Simulation summary

formula & symmetry & theory & ⟨ε$_2$^inter⟩ (800–2500 nm) \\
\hline
Ti2Nb3Si4 & P21/c & r2SCAN & 40 \\